First-principles data

At the DFT-PBEsol level, cubic HfZn6O8 (Fm-3m, #225) shows a unit cell volume of 640.2 Å³ and a number of formula units Z of 4.
According to WC, tetragonal Cu2IrMg (P4/mmm, #123) has a unit cell volume (Z = 1) of 52.69 Å³ and a volume per atom of 13.17 Å³.
According to SevenNet-l3i5 (machine-learned potential), YWO4 (Cmmm) has a unit cell volume of 163.8 Å³, a number of formula units Z of 2 and a volume per atom of 13.65 Å³.
At the DFT-PBEsol level, monoclinic Pb3GeO5 (P21, #4) shows a unit cell volume of 301.0 Å³, a number of atoms in the cell of 18 and a volume per atom of 16.72 Å³.
According to DFT-r2SCAN, trigonal Al4In2PSb5 (P3m1, #156) has a unit cell volume of 356.6 Å³, a number of atoms in the cell of 12 and a volume per atom of 29.72 Å³.
At the DFT-r2SCAN level, orthorhombic Cu3Nb4ZrSc (Fmmm, #69) shows a unit cell volume (72 atoms) of 1227 Å³.
At the DFT-PBE level, orthorhombic Re4LaSi2 (Cmmm, #65) shows a unit cell volume of 246.3 Å³ and a number of formula units Z of 2.
According to EAM (force field), tetragonal Ag3Ni2 (I4/mmm, #139) has a unit cell volume of 150.0 Å³, a number of formula units Z of 2 and a volume per atom of 15.00 Å³.
At the r2SCAN+rVV10 level, PrBr (P63/mmc) shows a unit cell volume of 113.4 Å³ and a number of formula units Z of 2.
According to DFT-HSE06, rhombohedral Zn7Se6Te (R3m, #160) has a unit cell volume (hexagonal axes, Z = 3) of 1007 Å³.
According to DFT-r2SCAN, orthorhombic In9Zn2Ba3 (Immm, #71) has a unit cell volume of 795.2 Å³, a number of formula units Z of 2 and a volume per atom of 28.40 Å³.
According to DFT-PBEsol, HfZrGe2As2 (P4mm) has a unit cell volume (6 atoms) of 109.1 Å³.
At the EAM (force field) level, FeW3 (Fm-3m) shows a unit cell volume of 238.1 Å³, a number of atoms in the cell of 16 and a volume per atom of 14.88 Å³.
According to DFT-r2SCAN, rhombohedral VCrF6 (R-3, #148) has a unit cell volume (hexagonal axes) of 285.2 Å³, a number of atoms in the cell of 24 and a volume per atom of 11.88 Å³.
At the rev-vdW-DF2 level, orthorhombic Mo3O14N2 (Imm2, #44) shows a unit cell volume of 460.2 Å³ and a number of formula units Z of 2.
According to MACE-MPA-0 (machine-learned potential), monoclinic TaHfSi4C6 (Cm, #8) has a unit cell volume (Z = 2) of 287.3 Å³.
According to r2SCAN+D3(BJ), hexagonal InTe (indium monotelluride) (P63/mmc, #194) has a unit cell volume (Z = 4) of 288.9 Å³.
At the DFT-PBE level, CrB-type yttrium monosilicide shows a unit cell volume (8 atoms) of 173.4 Å³.
According to DFT-r2SCAN, hexagonal Al2B3O6N (P63mc, #186) has a unit cell volume (24 atoms) of 201.8 Å³.
At the DFT-r2SCAN level, NaAgZr2F11 (C2/m) shows a unit cell volume of 459.6 Å³ and a number of formula units Z of 2.
According to DFT-r2SCAN, tetragonal GdNaO2 (I41/amd, #141) has a unit cell volume of 226.6 Å³ and a number of formula units Z of 4.
According to SCAN+rVV10, L12 Pd3Cr (Pm-3m, #221) (remark: not the ground state) has a unit cell volume of 57.58 Å³, a number of atoms in the cell of 4 and a volume per atom of 14.39 Å³.
At the DFT-PBE level, cubic Rb2WO4 (rubidium tungstate) (Fd-3m, #227) shows a unit cell volume (Z = 8) of 1150 Å³.
At the DFT-PBEsol level, cubic AuRu4Tb (F-43m, #216) shows a unit cell volume of 387.1 Å³ and a number of atoms in the cell of 24.